Computed values

When Zr$_3$NbC$_2$N$_2$ in R-3m is calculated with r2SCAN, the states at the Fermi level per eV per atom of its element (Zr 4d) is 0.41, the states at the Fermi level per eV per atom of its element (Nb 4d) is 0.53, the states at the Fermi level per eV per atom of its element (C 2p) is 0.15 and the states at the Fermi level per eV per atom of its element (N 2p) is 0.12.

When NaTaOCl$_4$ in C2 is calculated with r²SCAN+D3(BJ), the formation energy is -2.08 eV per atom.

We ran r²SCAN+rVV10 on Sr$_3$TaP$_4$ in Pnma and found that its plasma frequency is 1.36 eV, its rms Fermi velocity is 4.38 ×10⁵ m/s, its resistivity times mean free path is 126 ×10⁻¹⁶ Ω m², its lowest plasma frequency is 0.22 eV, its highest plasma frequency is 2.32 eV and its resistivity times mean free path along best axis is 43.8 ×10⁻¹⁶ Ω m².

We ran r2SCAN on SmCoIn$_5$ in P4/mmm and found that its states at the Fermi level per eV per atom of its element (Sm 5d) is 0.38, its states at the Fermi level per eV per atom of its element (Co 3d) is 0.67, its states at the Fermi level per eV per atom of its element (In 5s) is 0.033 and its states at the Fermi level per eV per atom of its element (In 5p) is 0.18.

We ran r2SCAN on Li2ZnS2 in P3m1 and found that its field gradient Vzz (Zn) is -1.24 ×10²¹ V/m², its field gradient's asymmetry (Zn) is 0.00, its quadrupole coupling size (Zn) is 3.66 MHz and its highest NQR line (Zn) is 1.10 MHz.

When Hf4Cr2ZnCd in Pmmm (1 + 1 superlattice) is calculated with HSE06, the volume is 18.4 Å³ per atom.

When Ag$_3$Pd$_2$Sn in C2 (at p = 10 GPa) is calculated with r2SCAN, the longest distance from Pd to its first shell of neighbours is 2.874 Å and the change in volume is -6.631 %.

We ran SOGGA on the (110) surface of NbW in Amm2 (7.8 Å film) (remark: doubtful: it includes the strain energy of another functional's geometry) and found that its surface energy is 3.47 J/m².

When ordered Cs$_{0.5}$K$_{0.5}$SbS$_{0.5}$Se$_{1.5}$ in P1 (-0.75% (001) biaxial strain) is calculated with PBEsol, the lowest optical phonon at the zone centre (negative if imaginary) is 23.85 cm⁻¹, the mean electronic relative permittivity is 5.939 and the long-wavelength refractive index (mean over directions) is 2.437.

When MoWGe4 in Cmmm (1 + 1 superlattice) is calculated with MS2, the density of states within about 0.4 eV of the Fermi level is 0.239 states/eV per atom.

When NiRh$_4$Si$_2$ in R-3m is calculated with r2SCAN, the shear modulus is 96.8 GPa, the Young's modulus is 255 GPa, the Poisson ratio is 0.32, the density is 9.37 g/cm³, the hydrostatic bulk modulus is 230 GPa and the universal anisotropy index is 0.07.

We ran HSE06 on the (11-20) surface plane of ordered Na$_{0.5}$Li$_{0.5}$O in P6$_3$/mmc (8.2 Å thick) and found that its surface energy is 0.74 J/m².

When MnRuIr$_2$ in I4/mmm is calculated with r2SCAN, the field gradient Vzz (Mn) is -0.55 ×10²¹ V/m², the field gradient's asymmetry (Mn) is 0.00, the quadrupole coupling size (Mn) is 4.37 MHz and the highest NQR line (Mn) is 1.31 MHz.

When Sc$_2$BiSb in P6$_3$/mmc is calculated with r²SCAN+rVV10, the interband ε2 (0.5 eV) is 9.3, the interband ε2 (0.75 eV) is 9.8, the interband ε2 (1 eV) is 13, the interband ε2 (1.25 eV) is 16, the interband ε2 (1.5 eV) is 16 and the interband ε2 (2 eV) is 16.

We ran r²SCAN+rVV10 on AuCrTe$_4$ in P2/m and found that its rms displacement along one axis at 298 K (Au) is 0.107 Å, its rms displacement along one axis at 298 K (Cr) is 0.094 Å and its rms displacement along one axis at 298 K (Te) is 0.103 Å.

When the P$_{Si}$-Al$_{Si}$ complex in hafnon (HfSiO$_4$) is calculated with r2SCAN, the binding energy (positive if they attract) (Al_Si(0) + P_Si(+1) → Al_Si–P_Si(+1)) is 0.03 eV and the binding energy (positive if they attract) (Al_Si(-1) + P_Si(+1) → Al_Si–P_Si(0)) is 0.28 eV.

We ran r2SCAN on ZnAl$_2$GeN$_4$ in I-42m and found that its highest phonon frequency is 858 cm-1, its highest longitudinal phonon frequency at gamma is 858 cm-1, its mean phonon frequency is 475 cm-1, its Debye temperature of the mean phonon frequency is 911 K, its widest phonon gap is 33 cm-1 and its zero point energy is 88.3 meV/atom.

We ran r2SCAN on Er$_2$Rh$_3$Si in R-3m and found that its mean phonon frequency (Er) is 99 cm-1, its mean phonon frequency (Rh) is 148 cm-1 and its mean phonon frequency (Si) is 270 cm-1.

When VMoB$_2$ in Amm2 is calculated with r2SCAN, the formation energy is -0.74 eV per atom.

We ran r2SCAN on AgErS$_2$ in R-3m and found that its volume is 21.0 Å³ per atom.

We ran r2SCAN on HfFeGa$_2$ in Pnma and found that its electrons per atom (filled shells, Ga 4p) is 2.3 and its band centre from the Fermi level (filled shells, Ga 4p) is -3.52 eV.

We ran r²SCAN+rVV10 on K$_4$BiF in Cmcm and found that its field gradient Vzz (Bi) is -12.1 ×10²¹ V/m², its field gradient's asymmetry (Bi) is 0.38, its quadrupole coupling size (Bi) is 123 MHz, its highest NQR line (Bi) is 20.3 MHz, its field gradient Vzz (F) is 1.44 ×10²¹ V/m² and its field gradient's asymmetry (F) is 0.31.

When Fr$_2$AgCl$_4$ in P4/mmm is calculated with r²SCAN+rVV10 shifted to the HSE06 gap, the refractive index at 589 nm (across c) is 1.70 and the refractive index at 589 nm (along c) is 1.60.

We ran r2SCAN on U$_2$Mo in Fmmm and found that its plasma frequency is 4.05 eV, its rms Fermi velocity is 2.79 ×10⁵ m/s, its resistivity times mean free path is 9.52 ×10⁻¹⁶ Ω m², its lowest plasma frequency is 2.99 eV, its highest plasma frequency is 4.75 eV and its resistivity times mean free path along best axis is 7.20 ×10⁻¹⁶ Ω m².